At the PBEsol+SOC level, LiDySe$_{2}$ (R$\bar{3}$m) shows a calculated electronic band gap of 0.00 eV. According to mBJ, AlBP$_{2}$ (Pmn2$_{1}$) (uniaxial [001] strain of +1.6%) has a calculated electronic band gap of 1.36 eV. According to HSE06+D3, C14H18Au2Cl4N2 (C2/m) (-0.75% biaxial strain in the (001) plane) has a calculated electronic band gap of 2.65 eV. At the GW (G0W0@PBE) level, half-Heusler YNiBi (remark: doubtful: the step to a band edge, which was taken from another method's bands, may not hold here) shows a calculated electronic band gap of 0.71 eV. At the HSE06 level, Rb3CuO2 (P21/c) shows a calculated electronic band gap of 3.00 eV. According to r²SCAN, RhIrCuGe (F$\bar{4}$3m) has a calculated electronic band gap of 0.00 eV. At the LDA level, VWS2Te2 (P-6m2, hexagonal) (nonmagnetic calculation) shows a calculated electronic band gap of 0.00 eV. According to HSE06, Ge$_{2}$Al$_{2}$S$_{5}$ (P$\bar{3}$m1) (in the Ge$_{2}$Ga$_{2}$S$_{5}$ lattice) has a calculated electronic band gap of 0.15 eV.